First-principles data

PET-OMat-S (machine-learned potential) predicts that SnZn2HgS4 (P-42m, No. 111) has a conventional cell volume of 199.6 Å³ and a number of formula units Z of 1.
r²SCAN+U gives Mn2VO4 (Pna21) a unit cell volume (Z = 4) of 339.4 Å³.
r²SCAN+U predicts that Ti2O3 (C2/c, No. 15) has a volume of the conventional unit cell of 217.2 Å³ and a number of formula units Z of 4.
r2SCAN meta-GGA gives HfZrGa2 (I4_1md, No. 109) a unit cell volume of 301.0 Å³ and a number of atoms in the cell of 16.
MACE-MPA-0+D3(BJ) (machine-learned potential) gives W2Mo2S7Se (Pm, No. 6) a volume of the conventional unit cell of 216.4 Å³ and a number of formula units Z of 1.
DFT-LDA gives AgAlSnTe3S (P1, No. 1) a conventional cell volume (Z = 1) of 205.3 Å³ and a volume per atom of 29.32 Å³.
DFT (PBEsol) gives SnSi5 (Imm2) a conventional cell volume of 264.9 Å³, a number of atoms in the cell of 12 and a volume per atom of 22.07 Å³.
DFT-LDA gives Y2ScAlO6 (P-6m2, No. 187) a unit cell volume (Z = 1) of 121.5 Å³ and a volume per atom of 12.15 Å³.